KScSe2 (P63/mmc) was studied in r2SCAN meta-GGA, where its conventional cell volume (Z = 2) equals 209.0 Å³. Within DFT (PBEsol), Ge2Si2C (Imm2) is found to have a unit cell volume (20 atoms) of 337.2 Å³. VPt$_{3}$Zn$_{2}$ (P4/mmm, No. 123) was studied in r2SCAN meta-GGA, where its unit cell volume (Z = 1) equals 85.12 Å³. Co$_{8}$Li$_{3}$ZnGe$_{4}$ (I4/mmm, No. 139) was studied in MACE-MPA-0 (machine-learned potential), where its volume of the unit cell (32 atoms) equals 370.0 Å³. Sr$_{2}$LaTaO$_{6}$ (C2/m, No. 12) was studied in WC, where its volume of the unit cell (Z = 2) equals 300.3 Å³. Within PET-MAD-S 1.6 (machine-learned potential), Mg$_{3}$Zn$_{4}$Cd$_{2}$Se$_{9}$ (Cm, No. 8) is found to have a unit cell volume (Z = 2) of 905.6 Å³. CdAlS$_{2}$Cl (P2/m, No. 10) was studied in DFT-LDA, where its cell volume equals 107.9 Å³ and its number of formula units Z equals 1. Within r2SCAN meta-GGA, Na (P6$_{3}$/mmc, No. 194) is found to have a unit cell volume (2 atoms) of 75.78 Å³. Within r2SCAN meta-GGA, KAsSeS (Cm, No. 8) is found to have a unit cell volume of 232.7 Å³, a number of atoms in the cell of 8 and a volume per atom of 29.09 Å³. GaAl3As4 (P-43m) was studied in GFN1-xTB (tight binding), where its unit cell volume equals 178.0 Å³ and its number of formula units Z equals 1. Within r²SCAN+rVV10, La$_{4}$Pd$_{2}$ThTe$_{8}$ (P2$_{1}$, No. 4) is found to have a volume of the conventional unit cell of 935.7 Å³ and a number of atoms in the cell of 30. Within r2SCAN meta-GGA, BaBe(PO$_{4}$)F (Cc, No. 9) is found to have a unit cell volume of 398.4 Å³ and a number of atoms in the cell of 32. Hf$_{5}$Nb$_{3}$ (Immm, No. 71) was studied in DFT (PBEsol), where its unit cell volume (Z = 2) equals 319.7 Å³ and its volume per atom equals 19.98 Å³. CoNbF6 (P21/c) was studied in r²SCAN+U, where its cell volume (Z = 2) equals 230.2 Å³ and its volume per atom equals 14.39 Å³. Within r2SCAN meta-GGA, SiO$_{2}$ (Ibam, No. 72) is found to have a conventional cell volume (36 atoms) of 466.0 Å³ and a volume per atom of 12.95 Å³. YPt$_{2}$Si (Pnma, No. 62) was studied in r2SCAN meta-GGA, where its unit cell volume (Z = 4) equals 279.0 Å³. Zr4FeNi (I422) was studied in mBEEF, where its volume of the unit cell (Z = 2) equals 219.8 Å³. Within rev-vdW-DF2, InGaPI (P4mm, No. 99) is found to have a volume of the conventional unit cell (4 atoms) of 108.5 Å³. In$_{2}$Al$_{3}$GaP$_{6}$ (Cm, No. 8) was studied in r2SCAN meta-GGA, where its unit-cell volume (Z = 2) equals 537.0 Å³. Within PET-OMat-S (machine-learned potential), TaWN$_{2}$ (P3m1, No. 156) is found to have a cell volume (4 atoms) of 50.26 Å³. Within DFT (PBEsol), diamond (C) is found to have a unit cell volume of 44.86 Å³ and a number of atoms in the cell of 8. Within PET-OMat-S (machine-learned potential), WMoIrCu (Pmm2, No. 25) is found to have a unit-cell volume of 58.25 Å³ and a number of atoms in the cell of 4. Within r2SCAN meta-GGA, Mg3Sc2N4 (P-3m1) is found to have a cell volume (18 atoms) of 215.3 Å³ and a volume per atom of 11.96 Å³. CePt3B (P4mm) was studied in r2SCAN meta-GGA, where its cell volume V equals 82.10 Å³ and its number of atoms in the cell equals 5.